Calculated properties

formula & space group & method & result \\
\hline
monoclinic Cu$_{2}$PtRuO$_{5}$ & P2/m & r2SCAN & unit-cell volume 811.4 Å³; number of formula units Z 8 \\
La2Pd2O5 & P42/m & PBE & unit-cell volume 257.8 Å³; number of formula units Z 2 \\
cubic AuGa$_{2}$ & Fm-3m & PBEsol & cell volume 225.0 Å³; number of atoms in the cell 12 \\
Cd4TeSe2S & Pm & PET-OMAD-S+D3(BJ) (machine-learned potential) & volume of the conventional unit cell 221.6 Å³; number of formula units Z 1; volume per atom 27.70 Å³ \\
zinc-blende MgSe & F-43m & r2SCAN & volume of the conventional unit cell (8 atoms) 209.4 Å³ \\
Mg3ZnSeS2Te & C2 & PET-OMat-S (machine-learned potential) & volume of the conventional unit cell 822.4 Å³; number of formula units Z 4; volume per atom 25.70 Å³ \\
BiGaTiS5 & P21/c & r2SCAN+rVV10 & volume of the conventional unit cell (Z = 4) 697.9 Å³ \\
Zn2SCl2 & P-3m1 & rVV10 & unit cell volume 99.01 Å³; number of formula units Z 1 \\